We ran r2SCAN+rVV10 on Mn$_2$TeS$_6$ (#12) and found that its phonon entropy S$_{ph}$(50 K) is 20.7 J/(mol K), its phonon entropy S$_{ph}$(100 K) is 68.4 J/(mol K), its phonon entropy S$_{ph}$(200 K) is 170.1 J/(mol K), its phonon entropy S$_{ph}$(298 K) is 246.6 J/(mol K), its phonon entropy S$_{ph}$(600 K) is 395.1 J/(mol K) and its phonon entropy S$_{ph}$(1000 K) is 508.5 J/(mol K).
We ran r2SCAN+rVV10 on amorphous silicon aluminum oxynitride (Al/(Si+Al) = 0.18, N/(N+O) = 0.73) (remark: a learned potential made the glass) and found that its lattice vibrational entropy at 300 K is 1.30 k_B per atom and its phonon zero-point energy is 108 meV/atom.
When Zr$_4$Ru$_5$Al (#123) is calculated with r²SCAN, the E$_{hull}$ is 21 meV/atom, the atomisation energy per atom is 6.51 eV per atom, the density of states at the Fermi energy is 0.23 per eV per atom, the unrenormalised electronic heat capacity coefficient is 5.5 mJ/(mol K²) and the ρ$_{calc}$ is 9.00 g/cm3.
We ran r²SCAN on GaAl2PAs2 (Imm2) and found that its lowest optical phonon frequency at Γ (imaginary shown as negative) is 101.5 cm⁻¹, its mean linear thermal expansivity at 300 K is 4.590 ×10⁻⁶ K⁻¹, its overall Grueneisen parameter (T = 300 K) is 0.666, its C$_p$(300 K) is 131.52 J/(mol K) and its entropy at 298.15 K is 157.50 J/(mol K).